First-principles data

Q: What does r²SCAN give for CuFe$_{5}$Ti$_{6}$ in Immm, #71?
A: The mean Bader basin volume (Ti) is 10.2 Å³, the mean Bader basin volume (Fe) is 16.9 Å³ and the mean Bader basin volume (Cu) is 16.5 Å³.

Q: What does r²SCAN give for Ir$_{2}$LaGe$_{2}$ in P4/nmm, #129?
A: The mean Bader basin volume (La) is 20.1 Å³, the mean Bader basin volume (Ir) is 22.1 Å³ and the mean Bader basin volume (Ge) is 14.6 Å³.

Q: What does r²SCAN give for Ir$_{5}$Nb$_{3}$ in Cmmm, #65?
A: The mean Bader basin volume (Nb) is 12.0 Å³ and the mean Bader basin volume (Ir) is 17.5 Å³.

Q: What does r2SCAN+rVV10 give for Ba3ThTe7 in Imm2?
A: The mean Bader basin volume (Ba) is 28.9 Å³, the mean Bader basin volume (Th) is 23.1 Å³ and the mean Bader basin volume (Te) is 44.4 Å³.

Task: estimate the r²SCAN result for Au$_{6}$PtBa$_{12}$ in R$\bar{3}$, #148.
Answer: mean Bader basin volume (Ba) 37.8 Å³, mean Bader basin volume (Pt) 47.9 Å³ and mean Bader basin volume (Au) 54.1 Å³

Task: estimate the r2SCAN+rVV10 result for PtRb$_{5}$As$_{2}$ in P6$_{3}$/mmc, #194.
Answer: mean Bader basin volume (Rb) 31.8 Å³, mean Bader basin volume (Pt) 35.0 Å³ and mean Bader basin volume (As) 48.8 Å³

Q: What does r²SCAN give for M′-TaSmO$_{4}$?
A: The mean Bader basin volume (Sm) is 14.5 Å³, the mean Bader basin volume (Ta) is 9.5 Å³ and the mean Bader basin volume (O) is 13.2 Å³.

Task: estimate the r2SCAN+rVV10 result for UHfSe4 in C2/m.
Answer: mean Bader basin volume (U) 20.4 Å³, mean Bader basin volume (Hf) 13.5 Å³ and mean Bader basin volume (Se) 33.3 Å³